DFT results

formula  symmetry  method  result
W4PtGaS8  F-43m  LDA  volume of the conventional unit cell 987.8 Å³; number of atoms in the cell 56
NaHgSb  P4/nmm  r2SCAN  unit-cell volume 166.5 Å³; number of atoms in the cell 6
tetragonal PdS  -  r2SCAN  unit cell volume (16 atoms) 278.1 Å³; volume per atom 17.38 Å³
In6N5As  P31m  LDA  cell volume V 202.2 Å³; number of formula units Z 1; volume per atom 16.85 Å³